Simulation summary

Formula; Space group; Functional; Result
BaSr2PbCl8; Pmmm; r2SCAN+rVV10; "field gradient Vzz (Ba) -0.69 ×10²¹ V/m²; field gradient's asymmetry (Ba) 0.97; quadrupole coupling size (Ba) 3.93 MHz; highest NQR line (Ba) 2.25 MHz; field gradient Vzz (Sr) -0.26 ×10²¹ V/m²; field gradient's asymmetry (Sr) 0.96"
rhombohedral BaCa2O8P2; No. 148; r2SCAN; "field gradient Vzz (Ba) -16.3 ×10²¹ V/m²; field gradient's asymmetry (Ba) 0.00; quadrupole coupling size (Ba) 92.7 MHz; highest NQR line (Ba) 46.4 MHz; field gradient Vzz (Ca) 1.01 ×10²¹ V/m²; field gradient's asymmetry (Ca) 0.00"
trigonal sodium lithium osmium oxide Na2Li2OsO6; No. 162; r2SCAN; "field gradient Vzz (Na) -0.94 ×10²¹ V/m²; field gradient's asymmetry (Na) 0.00; quadrupole coupling size (Na) 2.36 MHz; highest NQR line (Na) 1.18 MHz; field gradient Vzz (Li) 0.038 ×10²¹ V/m²; field gradient's asymmetry (Li) 0.00"
AcP3O9; C2221; r2SCAN; "field gradient Vzz (Ac) 22.0 ×10²¹ V/m²; field gradient's asymmetry (Ac) 0.91"
trigonal Sr-Rh-Ga compound Sr2RhGa6; No. 164; r2SCAN; "field gradient Vzz (Sr) 1.93 ×10²¹ V/m²; field gradient's asymmetry (Sr) 0.00; quadrupole coupling size (Sr) 14.2 MHz; highest NQR line (Sr) 2.37 MHz; field gradient Vzz (Rh) -2.06 ×10²¹ V/m²; field gradient's asymmetry (Rh) 0.00"
orthorhombic lanthanum tin selenide La2SnSe; No. 63; r2SCAN+rVV10; "field gradient Vzz (Sn) -16.8 ×10²¹ V/m²; field gradient's asymmetry (Sn) 0.34; field gradient Vzz (Se) -4.92 ×10²¹ V/m²; field gradient's asymmetry (Se) 0.00"
triclinic C18H24N2O10S2; No. 2; r2SCAN+rVV10; "field gradient Vzz (N) 2.50 ×10²¹ V/m²; field gradient's asymmetry (N) 0.12; quadrupole coupling size (N) 1.24 MHz; highest NQR line (N) 0.964 MHz; field gradient Vzz (S) -0.67 ×10²¹ V/m²; field gradient's asymmetry (S) 0.62"
orthorhombic calcium indium antimonide Ca3In2Sb4; No. 58; r2SCAN+rVV10; "field gradient Vzz (In) -3.40 ×10²¹ V/m²; field gradient's asymmetry (In) 0.64; quadrupole coupling size (In) 63.4 MHz; highest NQR line (In) 10.2 MHz"
Ba2SrZn2Ge2; R-3m; r2SCAN+rVV10; "field gradient Vzz (Ba) -9.07 ×10²¹ V/m²; field gradient's asymmetry (Ba) 0.00; quadrupole coupling size (Ba) 51.8 MHz; highest NQR line (Ba) 25.9 MHz; field gradient Vzz (Sr) -1.08 ×10²¹ V/m²; field gradient's asymmetry (Sr) 0.00"
orthorhombic Sr-Pd-Zn compound Sr3Pd2Zn9; No. 71; r2SCAN; "field gradient Vzz (Pd) 6.06 ×10²¹ V/m²; field gradient's asymmetry (Pd) 0.15; quadrupole coupling size (Pd) 96.8 MHz; highest NQR line (Pd) 28.9 MHz"
orthorhombic K-Ag-Bi compound K2AgBi; No. 63; r2SCAN+rVV10; "field gradient Vzz (Bi) -23.9 ×10²¹ V/m²; field gradient's asymmetry (Bi) 0.95; quadrupole coupling size (Bi) 244 MHz; highest NQR line (Bi) 37.5 MHz"
trigonal calcium magnesium phosphide CaMg5P4; No. 164; r2SCAN; "field gradient Vzz (Ca) -0.22 ×10²¹ V/m²; field gradient's asymmetry (Ca) 0.00; quadrupole coupling size (Ca) 0.221 MHz; highest NQR line (Ca) 0.047 MHz"